monoclinic Hf₃NiPd₃As₄ [Pm] was studied in DFT-r2SCAN, where its vib. entropy (50 K) equals 44 J/(mol K), its vib. entropy (100 K) equals 143 J/(mol K), its vib. entropy (200 K) equals 297 J/(mol K), its vib. entropy (298 K) equals 398 J/(mol K), its vib. entropy (600 K) equals 585 J/(mol K) and its vib. entropy (1000 K) equals 724 J/(mol K). Within PBEsol+DMFT, tetragonal ZrCoNiSi₂ [I4̄m2] is found to have a Sommerfeld coefficient γ of 17.835 mJ/(mol K²). Within r²SCAN, quasi-harmonic to first order, at constant pressure, with the electrons' part, if any, MgP2N4 [R-3] is found to have a constant-pressure heat capacity Cp at 300 K computed with the r2SCAN functional of 98.7 J/(mol K). Within PET-OMAD-S (machine-learned potential), trigonal SrMg₅P₄ [P3̄m1] is found to have a lowest zone-center optical phonon frequency (negative if imaginary) of 86.22 cm^-1, an αV/3 (300 K) of 15.82 ppm/°C, a thermodynamic Grüneisen parameter γth at 300 K of 1.522, a heat capacity at 300 K under constant pressure of 230.3 J/(mol K) and a S at 298.15 K of 277.1 J/(mol K).